SiS2-type BeI₂, Cuᵢ, in equilibrium with the competing phases the host would decompose into
functional: r2SCAN+rVV10 with HSE06 band edges
ΔH_f (E_F = E_VBM + E_g/2): 2.25 eV

SrCuSeF [P4/nmm, #129], F_Se, in the growth regime where the defect forms most readily
functional: r2SCAN with HSE06 band edges
ΔH_f (E_F = E_VBM + E_g/2): 2.24 eV

Ca₆HfO₈ [Fm3̄m, #225], Oᵢ, in the growth regime where the defect forms most readily
functional: r2SCAN with HSE06 band edges
ΔH_f (E_F = E_VBM + E_g/2): 2.11 eV

Na3SbO3 [I-43m], interstitial O, in the growth that favours it most
functional: r2SCAN with HSE06 band edges
ΔH_f (E_F = E_VBM + E_g/2): 1.75 eV

CuAu-ordered CuAlS₂, Cu_Al, in the growth regime where the defect forms most readily
functional: r2SCAN with HSE06 band edges
ΔH_f (E_F = E_VBM + E_g/2): -0.17 eV

ZnSnSb2 [I-42d], Al on Sn's site, in the growth that favours it most
functional: r2SCAN+rVV10 with HSE06 band edges
ΔH_f (E_F = E_VBM + E_g/2): -0.08 eV

Ba₂ZnSb₂ [Ibam, #72], Sb_Zn, in the growth regime where the defect forms most readily
functional: r2SCAN+rVV10 with HSE06 band edges
remark: further charges may be stable
ΔH_f (E_F = E_VBM + E_g/2): 1.41 eV

La₂MgZnTe₅ [Cmc2₁, #36], Li_Mg, in the growth regime where the defect forms most readily
functional: r2SCAN+rVV10 with HSE06 band edges
ΔH_f (E_F = E_VBM + E_g/2): 0.08 eV